DFT results

Crystal & Space group & Method & Unscreened plasma energy of free electrons [eV] & Lowest plasmon [eV] & Sunlight absorbed by an opaque piece [%] & Daylight through a 10 nm film [%] & Mean interband ε2 from 800 to 2500 nm \\
\hline
HfMnRu2 & Fm-3m & r2SCAN & 3.48 & 14.33 & 40 & 22 & 54 \\